First-principles data

According to HSE, Ca₃V₂O₈ (calcium orthovanadate) in C2/m has a calculated minimum direct energy gap of 5.25 eV. Measurements on Ca3V2O8 (R3c) find an optical gap of 3.5 eV (fundamental absorption boundary, optical absorption).
At the r2SCAN+rVV10 level, Ge₄Se₃S in P-1 shows a calculated minimum direct energy gap of 1.11 eV.
According to HSE, BiO₂ (bismuth dioxide) in F-43m has a calculated minimum direct energy gap of 0.49 eV. Measurements on BiO2 (monoclinic, C2/c) find an optical gap of 2.0 eV (powder, UV-Vis diffuse reflectance).
According to HSE, KAm₂NbO₆ in C2/m has a calculated minimum direct energy gap of 3.01 eV.
At the HSE level, CaSnTeO₆ in P312 shows a calculated minimum direct energy gap of 4.84 eV.
According to HSE, NiP2O7 in R-3 has a calculated minimum direct energy gap of 2.75 eV and a calculated SOC-corrected band gap of 2.62 eV.
According to HSE, AgRhF₅ in C2/c has a calculated minimum direct energy gap of 0.98 eV.
At the HSE level, K₃La₃USe₈ in R-3m shows a calculated minimum direct energy gap of 2.72 eV.
According to HSE, KTP-type KGa(PO₄)F has a calculated minimum direct energy gap of 6.46 eV and a calculated SOC-corrected band gap of 6.46 eV.
At the r2SCAN+rVV10 level, C₂H₃N₃O₅SZn₂ in Pnma shows a calculated minimum direct energy gap of 5.00 eV.
At the HSE level, AgZnF6 in R-3 shows a calculated minimum direct energy gap of 1.67 eV.
At the HSE level, Mg₂AlO₂N in I4/mmm shows a calculated minimum direct energy gap of 5.83 eV.